| Crystal | Method | Result |
|---|---|---|
| rhombohedral KLaTe2(11-20)/cubic Si(111) junction, fit 3 | r2SCAN+rVV10 | smallest cross-interface atomic separation 2.59 Å |
| cubic CsAu(100)/cubic Si(100) junction | r2SCAN+rVV10 | smallest cross-interface atomic separation 2.39 Å; interface dipole -0.851 eV |
| orthorhombic CuTe(001)/orthorhombic Zn2SnO4(001) [spinel (100)] junction | r2SCAN+rVV10 | smallest cross-interface atomic separation 2.66 Å; interface dipole -0.565 eV |
| Pnma Ni2Si(100) on Fd-3m C(110) | r2SCAN+rVV10 | smallest cross-interface atomic separation 1.96 Å |
| monoclinic CoGe(001)/triclinic Nb2Se9(001) junction | r2SCAN+rVV10 | smallest cross-interface atomic separation 2.28 Å |
| P-3m1 NiTe2(0001) on F-43m BeS(110) | r2SCAN+rVV10 | smallest cross-interface atomic separation 3.46 Å; interface dipole -0.05 eV |
| Pm-3m HoHg(100) on I41/a CaWO4(001) | r2SCAN+rVV10 | smallest cross-interface atomic separation 2.10 Å; interface dipole -0.515 eV |
| CsCl-type YAg(110)/trirutile MgSb2O6(001) junction | r2SCAN+rVV10 | smallest cross-interface atomic separation 2.06 Å; interface dipole -1.72 eV |
| Cmcm TaB(010) on Fm-3m SrTe(100) | r2SCAN+rVV10 | smallest cross-interface atomic separation 2.85 Å; interface dipole 1.93 eV |
| trigonal MgBr2(0001)/cubic Si(111) junction | r2SCAN+rVV10 | smallest cross-interface atomic separation 3.76 Å |
| P-6m2 TaN(10-11) on R-3m LaCuO2(01-12) | r2SCAN+rVV10 | smallest cross-interface atomic separation 2.06 Å; interface dipole 1.83 eV |
| Fm-3m TiC(100) on P21/c Ba2TiO4(001) | r2SCAN+rVV10 | smallest cross-interface atomic separation 2.06 Å; interface dipole 1.89 eV |
| P63/mmc AuSn(0001) on C2/c GdNbO4(010) | r2SCAN+rVV10 | smallest cross-interface atomic separation 2.28 Å; interface dipole -0.06 eV |
| tetragonal BiOI(001)/orthorhombic SrBi2Ta2O9(100) junction | r2SCAN+rVV10 | smallest cross-interface atomic separation 3.34 Å; interface dipole -0.457 eV |
| face-centered cubic Al(100)/β-BeO2H2(001) junction | r2SCAN+rVV10 | smallest cross-interface atomic separation 1.93 Å; interface dipole 1.70 eV |
| orthorhombic BaAg2(011)/cubic C(111) junction | r2SCAN+rVV10 | smallest cross-interface atomic separation 2.26 Å |